Simulation summary

crystal & symmetry & theory & result \\
\hline
La(OH)Se & No. 11 & r2SCAN & mean atoms-in-molecules (AIM) charge on La 2.03 e; mean atoms-in-molecules (AIM) charge on O -1.33 e; mean atoms-in-molecules (AIM) charge on H 0.58 e; mean atoms-in-molecules (AIM) charge on Se -1.28 e \\
HfTi2Ni2Pd2As4 & Pm & r2SCAN & mean atoms-in-molecules (AIM) charge on Hf 1.70 e; mean atoms-in-molecules (AIM) charge on Ti 1.47 e; mean atoms-in-molecules (AIM) charge on Ni -0.20 e; mean atoms-in-molecules (AIM) charge on Pd -0.47 e; mean atoms-in-molecules (AIM) charge on As -0.82 e \\
intermetallic CoPt4Cu5 & No. 2 & r2SCAN & mean atoms-in-molecules (AIM) charge on Co 0.62 e; mean atoms-in-molecules (AIM) charge on Pt -0.53 e; mean atoms-in-molecules (AIM) charge on Cu 0.30 e \\
LaSb5O12 & No. 166 & r2SCAN & mean atoms-in-molecules (AIM) charge on La 2.26 e; mean atoms-in-molecules (AIM) charge on Sb 2.68 e; mean atoms-in-molecules (AIM) charge on O -1.31 e \\
Ca2NiP2 & C2/m & r2SCAN & mean atoms-in-molecules (AIM) charge on Ca 1.41 e; mean atoms-in-molecules (AIM) charge on Ni -0.31 e; mean atoms-in-molecules (AIM) charge on P -1.25 e \\
Ca3Au2In4 & C2/m & r2SCAN & mean atoms-in-molecules (AIM) charge on Ca 1.40 e; mean atoms-in-molecules (AIM) charge on Au -1.31 e; mean atoms-in-molecules (AIM) charge on In -0.40 e \\
SrPdO(AsO4) & No. 15 & r2SCAN & mean atoms-in-molecules (AIM) charge on Sr 1.69 e; mean atoms-in-molecules (AIM) charge on Pd 1.26 e; mean atoms-in-molecules (AIM) charge on As 2.77 e; mean atoms-in-molecules (AIM) charge on O -1.15 e \\
intermetallic Ba3Au & No. 62 & r2SCAN & mean atoms-in-molecules (AIM) charge on Ba 0.62 e; mean atoms-in-molecules (AIM) charge on Au -1.87 e \\
yttrium indium sulfide Y2InS & No. 160 & r2SCAN+rVV10 & mean atoms-in-molecules (AIM) charge on Y 1.54 e; mean atoms-in-molecules (AIM) charge on In -1.33 e; mean atoms-in-molecules (AIM) charge on S -1.75 e \\
intermetallic Y5RuAu2 & No. 55 & r2SCAN & mean atoms-in-molecules (AIM) charge on Y 1.49 e; mean atoms-in-molecules (AIM) charge on Ru -2.82 e; mean atoms-in-molecules (AIM) charge on Au -2.31 e \\
Y8CAs3S3 & No. 166 & r2SCAN & mean atoms-in-molecules (AIM) charge on Y 1.67 e; mean atoms-in-molecules (AIM) charge on C -2.36 e; mean atoms-in-molecules (AIM) charge on As -2.00 e; mean atoms-in-molecules (AIM) charge on S -1.67 e \\
potassium zirconium oxide K4ZrO4 & No. 2 & r2SCAN & mean atoms-in-molecules (AIM) charge on K 0.82 e; mean atoms-in-molecules (AIM) charge on Zr 2.39 e; mean atoms-in-molecules (AIM) charge on O -1.42 e \\
strontium silver arsenide SrAgAs & No. 109 & r2SCAN+rVV10 & mean atoms-in-molecules (AIM) charge on Sr 1.45 e; mean atoms-in-molecules (AIM) charge on Ag -0.32 e; mean atoms-in-molecules (AIM) charge on As -1.13 e \\
intermetallic WFe2Ir & No. 119 & r2SCAN & mean atoms-in-molecules (AIM) charge on W 0.71 e; mean atoms-in-molecules (AIM) charge on Fe 0.26 e; mean atoms-in-molecules (AIM) charge on Ir -1.24 e \\
FeSb2O4 & P42/mbc & r2SCAN+U & mean atoms-in-molecules (AIM) charge on Fe 1.49 e; mean atoms-in-molecules (AIM) charge on Sb 1.89 e; mean atoms-in-molecules (AIM) charge on O -1.32 e \\
nickel rhodium sulfide Ni2RhS4 & No. 2 & r2SCAN & mean atoms-in-molecules (AIM) charge on Ni 0.66 e; mean atoms-in-molecules (AIM) charge on Rh 0.58 e; mean atoms-in-molecules (AIM) charge on S -0.48 e \\
intermetallic Ca5LaMg6 & No. 71 & r2SCAN & mean atoms-in-molecules (AIM) charge on Ca 1.21 e; mean atoms-in-molecules (AIM) charge on La 0.55 e; mean atoms-in-molecules (AIM) charge on Mg -1.10 e \\
cesium rubidium thallium chloride CsRbTl2Cl8 & No. 82 & r2SCAN+rVV10 & mean atoms-in-molecules (AIM) charge on Cs 0.88 e; mean atoms-in-molecules (AIM) charge on Rb 0.88 e; mean atoms-in-molecules (AIM) charge on Tl 1.37 e; mean atoms-in-molecules (AIM) charge on Cl -0.56 e \\
intermetallic Ca2La2Ru & No. 123 & r2SCAN & mean atoms-in-molecules (AIM) charge on Ca 0.76 e; mean atoms-in-molecules (AIM) charge on La 0.47 e; mean atoms-in-molecules (AIM) charge on Ru -2.46 e \\
Ba2CuZnFe2F14 & No. 15 & r2SCAN+U & mean atoms-in-molecules (AIM) charge on Ba 1.76 e; mean atoms-in-molecules (AIM) charge on Cu 1.45 e; mean atoms-in-molecules (AIM) charge on Zn 1.55 e; mean atoms-in-molecules (AIM) charge on Fe 2.13 e; mean atoms-in-molecules (AIM) charge on F -0.77 e \\
titanium aluminum telluride Ti5AlTe2 & No. 140 & r2SCAN & mean atoms-in-molecules (AIM) charge on Ti 0.89 e; mean atoms-in-molecules (AIM) charge on Al -1.21 e; mean atoms-in-molecules (AIM) charge on Te -1.62 e \\
intermetallic La6RuBi2 & No. 189 & r2SCAN+rVV10 & mean atoms-in-molecules (AIM) charge on La 0.91 e; mean atoms-in-molecules (AIM) charge on Ru -2.07 e; mean atoms-in-molecules (AIM) charge on Bi -1.71 e \\
ZnTiV(PO4)3 & No. 9 & r2SCAN+U & mean atoms-in-molecules (AIM) charge on Zn 1.48 e; mean atoms-in-molecules (AIM) charge on Ti 2.48 e; mean atoms-in-molecules (AIM) charge on V 2.08 e; mean atoms-in-molecules (AIM) charge on P 3.90 e; mean atoms-in-molecules (AIM) charge on O -1.48 e \\
Y2MgCo5B2 & P4/mbm & r2SCAN & mean atoms-in-molecules (AIM) charge on Y 1.52 e; mean atoms-in-molecules (AIM) charge on Mg 1.54 e; mean atoms-in-molecules (AIM) charge on Co -0.67 e; mean atoms-in-molecules (AIM) charge on B -0.61 e \\